## C2H8ONI (P-1, #2)
r2SCAN+rVV10 results
principal EFG component V_zz at the O site: -17.0 ×10²¹ V/m²
EFG asymmetry parameter η at the O site: 0.88
magnitude of the O quadrupole coupling constant: 10.5 MHz
highest zero-field quadrupole resonance frequency of the O nuclei: 2.84 MHz
principal EFG component V_zz at the N site: 1.95 ×10²¹ V/m²
EFG asymmetry parameter η at the N site: 0.56